Within r2SCAN+rVV10, Na3NpI7 [Cm] is found to have a net magnetisation M of the isolated layer of 3 μB per formula unit, an interlayer spacing in the crystal of 6.74 Å and a shortest interlayer contact of 4.20 Å.